Computed values

* Ni5Co4Cu3 [Pmm2, No. 25]: GGA-PBEsol volume of the conventional unit cell 127.5 Å³, number of atoms in the cell 12, volume per atom 10.63 Å³
* SnCuZr [P-6m2, No. 187]: HSE unit cell volume (6 atoms) 112.8 Å³
* Pb2CdMn2Se3Br4 [C2/m]: r2SCAN+U+rVV10 unit-cell volume (Z = 2) 632.2 Å³, volume per atom 26.34 Å³
* In2LaI5 [Imm2, No. 44]: r2SCAN+rVV10 unit cell volume 1265 Å³, number of formula units Z 4
* α-Cr: PET-MAD-S 1.6 (machine-learned potential) cell volume V (2 atoms) 22.89 Å³, volume per atom 11.44 Å³
* AlLuO3 [Imma, No. 74]: r²SCAN volume of the unit cell (Z = 4) 199.0 Å³
* Pb2Ge3 [R3m, No. 160]: r²SCAN cell volume V (hexagonal axes) 902.6 Å³, number of atoms in the cell 30
* Ti16O31 [Amm2, No. 38]: r2SCAN+U unit cell volume (94 atoms) 1015 Å³
* AuGaS3 [Cc, No. 9]: PET-MAD-S 1.6 (machine-learned potential) unit cell volume (Z = 4) 434.9 Å³
* BiSb3S4F4 [Pm, No. 6]: DFT-LDA unit cell volume 210.1 Å³, number of atoms in the cell 12
* Bi2Ir2O7 [Fd-3m]: GGA-PBEsol cell volume (88 atoms) 1092 Å³, volume per atom 12.41 Å³
* TiVSi2 [Pmmm]: r²SCAN unit cell volume 54.32 Å³, number of formula units Z 1
* Ti4Ni2O9F2 [C2/m, No. 12]: PBE+U conventional cell volume (34 atoms) 462.7 Å³
* Ba4Cu2Si21 [Ama2]: r²SCAN unit cell volume 2212 Å³, number of atoms in the cell 108
* Ga3InSeS3 [P3m1, No. 156]: PET-OMAD-S+D3(BJ) (machine-learned potential) volume of the unit cell 175.7 Å³, number of atoms in the cell 8
* Ti6MoNb [P4/mmm, No. 123]: MACE-MPA-0 (machine-learned potential) cell volume (8 atoms) 134.1 Å³, volume per atom 16.76 Å³